{"compound": "orthorhombic ScPtGe", "space_group": "Pnma", "method": "DFT (r2SCAN)", "distance to the convex hull [meV per atom]": 0.0, "atomization energy per atom [eV/atom]": 5.68, "density of states at the Fermi energy [per eV per atom]": 0.37, "Sommerfeld constant without mass enhancement [mJ/(mol K²)]": 2.58, "crystal density [g cm⁻³]": 9.97, "ΔE_f with SOC [eV/atom]": -1.140}
{"compound": "rhombohedral ordered Hf0.5Zr0.5Cu3", "space_group": "R-3", "method": "DFT (r2SCAN)", "distance to the convex hull [meV per atom]": 81, "atomization energy per atom [eV/atom]": 4.52, "density of states at the Fermi energy [per eV per atom]": 0.68, "Sommerfeld constant without mass enhancement [mJ/(mol K²)]": 6.40, "crystal density [g cm⁻³]": 9.54, "ΔE_f with SOC [eV/atom]": -0.096}
{"compound": "cubic Fr4RbHg3F12", "space_group": "Im-3m", "method": "DFT (r2SCAN)", "S_vib(50 K) [J/(mol K)]": 184, "S_vib(100 K) [J/(mol K)]": 398, "S_vib(200 K) [J/(mol K)]": 684, "S_vib(298 K) [J/(mol K)]": 868, "S_vib(600 K) [J/(mol K)]": 1206, "S_vib(1000 K) [J/(mol K)]": 1460}
{"compound": "cubic perovskite BaNbO3", "method": "PBEsol+DMFT", "Sommerfeld coefficient γ [mJ/(mol K²)]": 4.575}
{"compound": "Mg4RhAu", "space_group": "P4/mmm", "method": "PBEsol+DMFT", "Sommerfeld coefficient γ [mJ/(mol K²)]": 3.762}
{"compound": "orthorhombic RuIr3O8", "space_group": "Immm", "method": "DFT (r2SCAN)", "gravimetric heat capacity (T = 300 K) [J/g·K]": 0.263, "electronic specific heat C_el [J/(mol K)]": 4}
{"compound": "rhombohedral ordered Zr0.25Ti0.75Te2", "space_group": "R-3m", "method": "PBEsol+DMFT", "Sommerfeld coefficient γ [mJ/(mol K²)]": 2.400}
{"compound": "tetragonal MoCo4Ga3", "space_group": "I4/mmm", "method": "PBEsol+DMFT", "Sommerfeld coefficient γ [mJ/(mol K²)]": 51.816}
{"compound": "orthorhombic Cs3KHf2O6", "space_group": "Ama2", "method": "r2SCAN, harmonic", "upper bound over lower bound of the lowest forbidden phonon frequency range (DFT-r2SCAN, 1 if there is none)": 1.07, "zero-point energy (r2SCAN) [meV per atom]": 45.2, "r2SCAN vibrational entropy at 298 K [J/(mol K)]": 391}
{"compound": "a-Si16.7O50Na33.3", "method": "r2SCAN+rVV10", "remark": "a learned potential made the glass; the cells have voids", "phonon entropy at 300 K [k_B per atom]": 2.48, "ZPE [meV per atom]": 74.5}
{"compound": "rhombohedral Ta3Mo2", "space_group": "R-3m", "method": "DFT (r2SCAN)", "distance to the convex hull [meV per atom]": 0.0, "atomization energy per atom [eV/atom]": 7.20, "density of states at the Fermi energy [per eV per atom]": 0.74, "Sommerfeld constant without mass enhancement [mJ/(mol K²)]": 8.70, "crystal density [g cm⁻³]": 14.41, "ΔE_f with SOC [eV/atom]": -0.182}
{"compound": "orthorhombic CaSF", "space_group": "Cmce", "method": "DFT (r2SCAN)", "S_vib(50 K) [J/(mol K)]": 3.9, "S_vib(100 K) [J/(mol K)]": 19.5, "S_vib(200 K) [J/(mol K)]": 53.4, "S_vib(298 K) [J/(mol K)]": 78.9, "S_vib(600 K) [J/(mol K)]": 128.1, "S_vib(1000 K) [J/(mol K)]": 165.6}
{"compound": "monoclinic GaAl2P3", "space_group": "Cc", "method": "r2SCAN, quasi-harmonic to first order, at constant pressure, with the electrons' part, if any", "C_p(300 K) from r2SCAN [J/(mol K)]": 126.0}
{"compound": "VFeNiGa", "space_group": "F-43m", "method": "DFT (r2SCAN)", "distance to the convex hull [meV per atom]": 38, "atomization energy per atom [eV/atom]": 4.45, "density of states at the Fermi energy [per eV per atom]": 0.64, "Sommerfeld constant without mass enhancement [mJ/(mol K²)]": 6.04, "crystal density [g cm⁻³]": 8.13}
{"compound": "monoclinic CaNb4Se8", "space_group": "C2/m", "method": "DFT (r2SCAN)", "distance to the convex hull [meV per atom]": 66, "atomization energy per atom [eV/atom]": 4.87, "density of states at the Fermi energy [per eV per atom]": 0.06, "Sommerfeld constant without mass enhancement [mJ/(mol K²)]": 1.8, "crystal density [g cm⁻³]": 5.46}
{"compound": "cubic ScPdCuIn", "space_group": "F-43m", "method": "DFT (r2SCAN)", "distance to the convex hull [meV per atom]": 40, "atomization energy per atom [eV/atom]": 4.20, "density of states at the Fermi energy [per eV per atom]": 0.51, "Sommerfeld constant without mass enhancement [mJ/(mol K²)]": 4.84, "crystal density [g cm⁻³]": 8.11}
{"compound": "hexagonal CrNb4S8", "space_group": "P6_3/mmc", "method": "DFT (r2SCAN)", "heat capacity C_p at 300 K [J/(mol K)]": 285, "gravimetric heat capacity (T = 300 K) [J/g·K]": 0.419, "electronic specific heat C_el [J/(mol K)]": 3}
{"compound": "rhombohedral Fe3AlC", "space_group": "R-3m", "method": "DFT (r2SCAN)", "S_vib(50 K) [J/(mol K)]": 5.0, "S_vib(100 K) [J/(mol K)]": 26.0, "S_vib(200 K) [J/(mol K)]": 73.0, "S_vib(298 K) [J/(mol K)]": 110.5, "S_vib(600 K) [J/(mol K)]": 187.5, "S_vib(1000 K) [J/(mol K)]": 248.5}
{"compound": "Ca2Mg2Cu", "space_group": "Ibam", "method": "DFT (r2SCAN)", "distance to the convex hull [meV per atom]": 62, "atomization energy per atom [eV/atom]": 2.36, "density of states at the Fermi energy [per eV per atom]": 0.64, "Sommerfeld constant without mass enhancement [mJ/(mol K²)]": 7.60, "crystal density [g cm⁻³]": 2.39}
{"compound": "orthorhombic ScOsB2", "space_group": "Pnma", "method": "DFT (r2SCAN)", "distance to the convex hull [meV per atom]": 0.0, "atomization energy per atom [eV/atom]": 6.87, "density of states at the Fermi energy [per eV per atom]": 0.32, "Sommerfeld constant without mass enhancement [mJ/(mol K²)]": 2.96, "crystal density [g cm⁻³]": 9.47, "ΔE_f with SOC [eV/atom]": -0.734}
{"compound": "antiperovskite Sc3AlC", "space_group": "Pm-3m", "method": "PET-OMAD-S (machine-learned potential)", "linear CTE α_avg (300 K) [ppm/°C]": 7.796, "heat-capacity-weighted average of the mode Grüneisen parameters at 300 K": 1.136, "heat capacity at 300 K under constant pressure [J/(mol K)]": 108.25, "standard entropy at 298.15 K [J/(mol K)]": 118.60}
{"compound": "μ-Ta7Ni6", "method": "PBEsol+DMFT", "Sommerfeld coefficient γ [mJ/(mol K²)]": 34.10}
{"compound": "cubic Co24Al5", "space_group": "I-43m", "method": "DFT (r2SCAN)", "distance to the convex hull [meV per atom]": 90, "atomization energy per atom [eV/atom]": 4.63, "density of states at the Fermi energy [per eV per atom]": 0.82, "Sommerfeld constant without mass enhancement [mJ/(mol K²)]": 56.3, "crystal density [g cm⁻³]": 7.84}
{"compound": "orthorhombic Ba4InO2", "space_group": "Ima2", "method": "r2SCAN+rVV10", "distance to the convex hull [meV per atom]": 61, "atomization energy per atom [eV/atom]": 4.24, "density of states at the Fermi energy [per eV per atom]": 0.25, "Sommerfeld constant without mass enhancement [mJ/(mol K²)]": 4.13, "crystal density [g cm⁻³]": 5.28}